TaNbRu$_{3}$ [Cmcm]
functional: PET-OMat-S (machine-learned potential)
conventional cell volume (20 atoms): 318.5 Å³

Zr$_{2}$NbRh [P4/mmm]
functional: r2SCAN-L
conventional cell volume: 76.25 Å³
number of formula units Z: 1